{"formula": "TiMoS2Te2", "sg": "#187", "xc": "rVV10", "unit cell volume [Å³]": 135.8, "number of formula units Z": 1}
{"formula": "Co2NiCuBe3", "sg": "#107", "xc": "DFT-r2SCAN", "unit cell volume [Å³]": 130.2, "number of formula units Z": 2}
{"formula": "FrFeP", "sg": "#12", "xc": "r2SCAN+rVV10", "unit cell volume [Å³]": 383.6, "number of formula units Z": 4}
{"formula": "Cs2AgVS4", "sg": "#70", "xc": "DFT-HSE06", "unit cell volume (64 atoms) [Å³]": 2067}
{"formula": "Nb7Ni", "sg": "R-3m", "xc": "SevenNet-l3i5 (machine-learned potential)", "unit cell volume (hexagonal axes, Z = 6) [Å³]": 844.3}
{"formula": "TaWFe6", "sg": "#166", "xc": "DFT-r2SCAN", "unit cell volume (hexagonal axes) [Å³]": 933.1, "number of atoms in the cell": 72, "volume per atom [Å³]": 12.96}
{"formula": "MgAl3", "sg": "Pm-3m", "xc": "DFT-r2SCAN", "unit cell volume [Å³]": 69.08, "number of formula units Z": 1}
{"formula": "Au3Ge2", "sg": "#2", "xc": "DFT-r2SCAN", "unit cell volume [Å³]": 189.6, "number of atoms in the cell": 10}
{"formula": "TaNb2C3", "sg": "#8", "xc": "MACE-MPA-0 (machine-learned potential)", "unit cell volume (12 atoms) [Å³]": 141.0, "volume per atom [Å³]": 11.75}
{"formula": "CuAgCdSiS2Te2", "sg": "#5", "xc": "LDA+U", "unit cell volume (Z = 2) [Å³]": 376.0, "volume per atom [Å³]": 23.50}
{"formula": "Ba2WO5", "sg": "#1", "xc": "DFT-HSE06", "unit cell volume [Å³]": 627.5, "number of atoms in the cell": 32, "volume per atom [Å³]": 19.61}
{"formula": "TiV2C2", "sg": "#166", "xc": "vdW-DF-cx", "unit cell volume (hexagonal axes) [Å³]": 156.8, "number of atoms in the cell": 15}
{"formula": "MoN", "sg": "#194", "xc": "DFT (LDA)", "unit cell volume (Z = 4) [Å³]": 77.53, "volume per atom [Å³]": 9.691}
{"formula": "Ti4NbC4", "sg": "#87", "xc": "MACE-MPA-0 (machine-learned potential)", "unit cell volume [Å³]": 206.2, "number of atoms in the cell": 18, "volume per atom [Å³]": 11.45}
{"formula": "La3Zn2", "sg": "#71", "xc": "DFT-PBEsol", "unit cell volume [Å³]": 268.2, "number of formula units Z": 2}
{"formula": "Bi2CuO3(SO4)", "sg": "#15", "xc": "DFT-r2SCAN", "unit cell volume [Å³]": 1202, "number of atoms in the cell": 88}
{"formula": "RhIrO4", "sg": "#65", "xc": "DFT-PBE", "unit cell volume [Å³]": 129.9, "number of formula units Z": 2}
{"formula": "CsVCl6", "sg": "#216", "xc": "PET-OMat-S (machine-learned potential)", "unit cell volume (Z = 4) [Å³]": 1144}
{"formula": "Ti5CrRh4", "sg": "P4/mmm", "xc": "DFT-r2SCAN", "unit cell volume [Å³]": 145.1, "number of formula units Z": 1}
{"formula": "LaRuSbO6", "sg": "#149", "xc": "DFT-r2SCAN", "unit cell volume [Å³]": 124.7, "number of atoms in the cell": 9}
{"formula": "GdCuS2", "sg": "#14", "xc": "DFT-r2SCAN", "unit cell volume [Å³]": 303.0, "number of atoms in the cell": 16}
{"formula": "BaAu3Ni2", "sg": "P6/mmm", "xc": "DFT-HSE06", "unit cell volume (Z = 1) [Å³]": 114.8}
{"formula": "AlB3Sb2As2", "sg": "#35", "xc": "PET-OMAD-S+D3(BJ) (machine-learned potential)", "unit cell volume [Å³]": 281.7, "number of formula units Z": 2}
{"formula": "Cu2PtNi", "sg": "#47", "xc": "DFT-r2SCAN", "unit cell volume (4 atoms) [Å³]": 49.24}
{"formula": "Mg7In8ReF40", "sg": "P-1", "xc": "DFT-r2SCAN", "unit cell volume (Z = 1) [Å³]": 749.8, "volume per atom [Å³]": 13.39}
{"formula": "Ga2Al3Bi5", "sg": "I-4m2", "xc": "DFT-HSE06", "unit cell volume (20 atoms) [Å³]": 641.6, "volume per atom [Å³]": 32.08}
{"formula": "NiAlP", "sg": "#216", "xc": "DFT-PBEsol", "unit cell volume [Å³]": 160.0, "number of atoms in the cell": 12}
{"formula": "ordered W0.5Mo0.5Te0.5Se0.5S", "sg": "#156", "xc": "r2SCAN+rVV10", "unit cell volume [Å³]": 245.2, "number of atoms in the cell": 12}
{"formula": "YBO2Se", "sg": "#36", "xc": "DFT-HSE06", "unit cell volume [Å³]": 388.5, "number of atoms in the cell": 20}
{"formula": "Sr2GaSi3", "sg": "P3m1", "xc": "DFT-PBEsol", "unit cell volume [Å³]": 135.4, "number of formula units Z": 1}
{"formula": "KB5C", "sg": "#99", "xc": "DFT-PBE", "unit cell volume (7 atoms) [Å³]": 70.70}
{"formula": "CoSe", "sg": "#166", "xc": "DFT (LDA)", "unit cell volume (hexagonal axes) [Å³]": 208.2, "number of formula units Z": 6, "volume per atom [Å³]": 17.35}